PET-OMat-S (machine-learned potential) run on Ta3CN2 [Ima2] finished: volume of the conventional unit cell (24 atoms) = 282.1 Å³